Computed values

At the rVV10 level, a sheet of Hf3Ti2Se8Te2 (space group Cm) (2 layers) shows a cleavage energy of 0.4 J/m2.
According to HSE06+D3, a sheet of CaHI (space group P4/nmm) (1 layer) has a cleavage energy of 0.2 J/m2.
According to PET-MAD-S 1.6+D3(BJ) (machine-learned potential), a sheet of WMoSSe3 (space group #6) (2 monolayers) has a cleavage energy of 0.5 J/m2.
At the MACE-MPA-0+D3(BJ) (machine-learned potential) level, a sheet of stibnite (Sb2S3) (thickness 1 layer) shows a cleavage energy of 0.5 J/m2.
At the r²SCAN+D3(BJ) level, a sheet of VNi2Te3 (space group #11) (thickness 1 layer) shows a cleavage energy of 0.5 J/m2.
According to r²SCAN+D3(BJ), a sheet of ZrVSe4 (space group #10) (thickness 1 layer) has a cleavage energy of 0.4 J/m2.
According to r²SCAN+rVV10, a sheet of Ge2SeTe (space group Pmc21) (1 layer) has a cleavage energy of 0.4 J/m2.
According to r²SCAN+D3(BJ), a sheet of ScTaS4 (space group P2/m) (3 layers) has a cleavage energy of 0.4 J/m2.
At the rVV10 level, a sheet of In4Se3S (space group #6) (2 monolayers) shows a cleavage energy of 0.3 J/m2.
At the HSE06+D3 level, a sheet of SnPtS2Se2 (space group C2/m) (1 layer) shows a cleavage energy of 0.3 J/m2.
At the rVV10 level, a sheet of Na2H6PtO6 (space group #147) (thickness 1 layer) shows a cleavage energy of 0.6 J/m2.
According to PET-OMat-S+D3(BJ) (machine-learned potential), a sheet of La2SnI2 (space group #164) (thickness 1 layer) has a cleavage energy of 0.2 J/m2.
At the rVV10 level, a sheet of AgSb2Te4 (space group #166) (2 monolayers) shows a cleavage energy of 0.5 J/m2.
According to r²SCAN+D3(BJ), a sheet of NiTeS (space group #156) (thickness 1 layer) has a cleavage energy of 0.8 J/m2.
At the r²SCAN+rVV10+SOC level, a sheet of Sn2PtSe6 (space group #162) (4 monolayers) shows a cleavage energy of 0.3 J/m2.
At the PET-OMat-S+D3(BJ) (machine-learned potential) level, a sheet of BiSb3S2Te4 (space group Pm) (1 layer) shows a cleavage energy of 0.4 J/m2.
At the rVV10 level, a sheet of Nb3Se2 (space group I4/mmm) (3 layers) (remark: doubtful) shows a cleavage energy of 0.5 J/m2.
At the rVV10 level, a sheet of Pt3NiO8 (space group #166) (2 monolayers) shows a cleavage energy of 0.5 J/m2.
According to r²SCAN+D3(BJ), a sheet of LiTlCl4 (space group #12) (thickness 1 layer) has a cleavage energy of 0.2 J/m2.
At the r²SCAN+D3(BJ) level, a sheet of TiSn2Pt2Se10 (space group #12) (thickness 1 layer) shows a cleavage energy of 0.3 J/m2.
At the HSE06+D3 level, a sheet of Zr2Sn3S7Se3 (space group Cm) (1 layer) shows a cleavage energy of 0.2 J/m2.
At the rVV10 level, a sheet of LiCrBr4 (space group #10) (3 monolayers) shows a cleavage energy of 0.3 J/m2.
According to rVV10, a sheet of TeSe2 (space group #5) (5 monolayers) has a cleavage energy of 0.5 J/m2.
At the rVV10 level, a sheet of Bi5SbS4Te5 (space group #8) (2 monolayers) shows a cleavage energy of 0.4 J/m2.